DFT results

We ran DFT (r2SCAN) on Na2AgPtO4 (P2/m, #10) and found that its energy above hull is 30 meV/atom, its cohesive energy is 3.77 eV/atom, its density is 7.05 g/cm³ and its formation energy with spin-orbit coupling is -1.025 eV/atom. When the Au(001)/ZrO2(101) (tetragonal zirconia structure) interface is calculated with r2SCAN+rVV10 with HSE06 band edges, the electron barrier is 1.98 eV. When Au on ZrO2 is measured, the Schottky barrier for electrons is 3.5 eV (ALD film on (100) Si, internal photoemission). We ran DFT (r2SCAN) on YHfSbO6 (P-31c, #163) (calculated at 300 K) and found that its lattice thermal conductivity is 8.6 W/(m K), its isotopically pure lattice thermal conductivity is 8.6 W/(m K), its lattice thermal conductivity in 100 nm grains is 5.0 W/(m K), its lattice thermal diffusivity is 3.6 mm²/s, its isochoric heat capacity is 2.38 MJ/(m³ K) and its heat capacity weighted anharmonic linewidth percent of frequency is 1.2. When LiZn2GaS4 (I-42m, #121) is calculated with r2SCAN0, the computed band gap is 4.79 eV. We ran DFT (r2SCAN) on V4AuSiC2 (P-6m2, #187) and found that its interband ε2 (3 eV) is 12 and its interband ε2 (5 eV) is 13. When ZnZr3 (P-6m2, #187) is calculated with DFT-PBEsol, the lowest optical phonon at the zone centre (negative if imaginary) is 54.38 cm⁻¹. When Ga3BN2P2 (P-4m2, #115) is calculated with DFT (r2SCAN), the electron effective mass is 0.18 m_e. When LiCaPO4 (P31c) is calculated with DFT (r2SCAN) (remark: signs depend on the cell's orientation), the second-harmonic coefficient (d11) is 0.66 pm/V, the second-harmonic coefficient (d33) is -0.04 pm/V and the second-harmonic coefficient (d31) is 0.00 pm/V. When Be3Hg2Se3Te2 (Cm, #8) is calculated with PET-OMat-S (machine-learned potential), the volume is 24.1 Å³/atom. We ran DFT (r2SCAN) on Na3Pu3VS8 (R-3m, #166) and found that its field gradient Vzz (Na) is -0.28 ×10²¹ V/m², its field gradient's asymmetry (Na) is 0.70, its quadrupole coupling size (Na) is 0.692 MHz, its highest NQR line (Na) is 0.373 MHz, its field gradient Vzz (V) is 5.90 ×10²¹ V/m² and its field gradient's asymmetry (V) is 0.00. When Na4NiPdC12 (P4/mmm, #123) is calculated with hybrid DFT (HSE06), the static dielectric constant is 7.1. When Cd2OS (Cmc21) is calculated with r2SCAN + spin-orbit coupling (remark: The undoped crystal's own electrons and holes change the coefficient by 10 μV/K or more up to 10¹⁸ per cm³ at 600 K and up to 10¹⁹ at 900 K, and the second set's often at heavier doping and lower temperature too. Those values, of which some even have their sign reversed, hang on the gap, and on giving electrons and holes the same relaxation time. r2SCAN usually makes a gap too narrow. HSE06 gives these bands a gap of 1.06 eV), the undoped conductivity over relaxation time (300 K) is 0.00026 ×10¹⁸ per Ω m s, the undoped conductivity over relaxation time (600 K) is 0.071 ×10¹⁸ per Ω m s and the undoped conductivity over relaxation time (900 K) is 0.55 ×10¹⁸ per Ω m s. We ran DFT (r2SCAN) on the (211) surface of ThAu2Cd (Fm-3m) and found that its work function is 3.60 eV. When SrZnV2O7 (P2_1/c, #14) is calculated with DFT (r2SCAN), the highest phonon frequency is 994 cm-1, the highest longitudinal phonon frequency at gamma is 989 cm-1, the mean phonon frequency is 376 cm-1, the Debye temperature of the mean phonon frequency is 721 K, the widest phonon gap is 124 cm-1 and the zero point energy is 69.9 meV/atom. When AuAg3 (P-6m2, #187) is calculated with DFT-PBEsol, the resistivity at 300 K is 2.6 μΩ cm. We ran DFT (r2SCAN) on the (211) surface of cubic BaZrO3 (Pm-3m) and found that its surface energy is 1.42 J/m2. When BaMg2S3 (Immm, #71) is calculated with DFT (r2SCAN), the rms displacement at 298 K (S, a) is 0.105 Å, the rms displacement at 298 K (S, b) is 0.092 Å and the rms displacement at 298 K (S, c) is 0.094 Å. When C6H5Ag2BrO5S (P21/c) is calculated with r2SCAN+rVV10, the computed layer band gap is 3.02 eV and the computed layer least direct gap is 3.07 eV. When LiSrTeBr (R-3m, #166) is calculated with r2SCAN+rVV10, the field gradient's asymmetry (Te) is 0.00, the field gradient Vzz (Br) is -2.95 ×10²¹ V/m², the field gradient's asymmetry (Br) is 0.00, the quadrupole coupling size (Br) is 22.0 MHz and the highest NQR line (Br) is 11.0 MHz. We ran DFT (r2SCAN) on Sc4SbTe3 (P6_3/mmc, #194) and found that its mean surface energy of the equilibrium shape is 0.78 J/m², its share of the equilibrium shape on its main form of face is 45 %, its flatness of the equilibrium shape is 1, its elongation of the equilibrium shape is 1.12, its sphericity of the equilibrium shape is 0.94 and its formation energy of a 5 nm particle is -1.152 eV per atom. We ran r2SCAN with HSE06 band edges on a substitutional N impurity at the O site in α-cristobalite GeO2 (P4_12_12, #92) (growth conditions most conducive to defect formation) and found that its formation energy with Fermi level at valence band top (charge +1) is 1.72 eV, its formation energy with Fermi level at valence band top (charge 0) is 2.96 eV and its formation energy with Fermi level at valence band top (charge -1) is 6.43 eV. When Er2CdS4 (Fd-3m, #227) (calculated at 600 K) is calculated with DFT (r2SCAN), the median free path (heat carriers) is 76 nm, the median speed (heat carriers) is 2.0 km/s and the median lifetime (heat carriers) is 35 ps. We ran CHGNet 0.3.0 (machine-learned potential) on CoSn2 (I4/mcm) (+3% uniaxial strain along [110]) and found that its lowest optical phonon at the zone centre (negative if imaginary) is 37.23 cm⁻¹. When CaAg2TiF8 (P2/m, #10) is calculated with DFT (r2SCAN), the hole mass (along b) is 5.0 m_e and the hole mass (at 2° from [101]) is 6.4 m_e. When K2CdAu4S4 (Ibam) is calculated with r2SCAN + spin-orbit coupling, the valence spin splitting is 0.00 meV, the valence spin splitting coefficient α is 0.00 eV Å, the conduction spin splitting is 0.00 meV and the conduction spin splitting coefficient α is 0.00 eV Å. We ran r2SCAN+U and HSE06 on Mn(SO2)2(AsF6)2 (Fdd2, #43) and found that its elastic constant (C11) is 24.4 GPa, its elastic constant (C12) is 13.1 GPa, its elastic constant (C13) is 8.9 GPa, its elastic constant (C22) is 26.4 GPa, its elastic constant (C23) is 8.9 GPa and its elastic constant (C33) is 9.5 GPa. When Nb2Rh3Pt3 (Pmmm, #47) is calculated with DFT (r2SCAN) (remark: metallic, and in good metals electrons carry most of the heat), the bulk over shear modulus is 2.06, the longitudinal sound speed is 5.52 km/s, the transverse sound speed is 3.00 km/s, the mean sound speed is 3.34 km/s, the Debye temperature is 403 K and the minimum lattice thermal conductivity is 1.1 W/(m K). When Zr4Cd2O(31-1) surface (C2/m, #12) is calculated with DFT (r2SCAN), the work function is 3.77 eV. We ran DFT (r2SCAN) on SrIr2Zn2 (I4/mmm, #139) and found that its unscreened plasma energy of free electrons is 2.19 eV, its least unscreened plasma energy over polarisations is 1.74 eV, its lowest plasmon is 13.09 eV, its sunlight absorbed by an opaque piece is 45 %, its daylight through a 10 nm film is 16 % and its width of hyperbolic range is 0.00 eV. When Cu3ZrSe4 (P-43m, #215) is calculated with DFT (r2SCAN), the unscreened plasma energy of free electrons is 2.19 eV, the lowest plasmon is 15.18 eV, the sunlight absorbed by an opaque piece is 77 %, the daylight through a 10 nm film is 88 % and the mean interband ε2 from 800 to 2500 nm is 3.5. When Zr3RhIrAuZn3 (P-6) is calculated with DFT (r2SCAN), the reflectance (450 nm) is 53 %, the reflectance (550 nm) is 57 %, the reflectance (633 nm) is 55 % and the reflectance (650 nm) is 54 %. We ran DFT-PBEsol on Mg2ZnBN3 (P6_3/mmc, #194) (-1.5% (0001) biaxial strain) and found that its volume is 11.8 Å³/atom.